Simulation summary

Ir2Cu (I4/mcm) was studied in DFT-PBEsol, where its unit cell volume (Z = 4) equals 161.5 Å³.
the potassium chromium oxide KCrO₂ (No. 12) was studied in PET-OMat-S (machine-learned potential), where its unit cell volume equals 101.3 Å³ and its number of formula units Z equals 2.
Within PBE+U, GdRuB4 (Pbam) is found to have a unit cell volume of 248.6 Å³, a number of atoms in the cell of 24 and a volume per atom of 10.36 Å³.
the barium nickel hafnium oxide BaNi₂HfO₆ (No. 51) was studied in r²SCAN+U, where its volume of the conventional unit cell (Z = 8) equals 970.4 Å³.
the lanthanum chromium carbide LaCr₄C₄ (No. 87) was studied in DFT-r2SCAN, where its conventional cell volume (Z = 2) equals 207.9 Å³.
Within DFT-r2SCAN, TlAg2RhF6 (R3) is found to have a unit-cell volume (hexagonal axes, Z = 3) of 447.6 Å³ and a volume per atom of 14.92 Å³.
Within DFT-r2SCAN, the niobium chromium boride NbCr₂B₄ (No. 71) is found to have a volume of the conventional unit cell (Z = 2) of 126.0 Å³.
D022 Pt₃Ta was studied in DFT-r2SCAN, where its conventional cell volume equals 124.7 Å³ and its number of atoms in the cell equals 8.